Q: What does MACE-MPA-0 (machine-learned potential) give for Ge3Si3SeN7 (P1) (middle pair)?
A: The pairwise interaction energy ΔE_int (positive = repulsive) is -1.561 eV.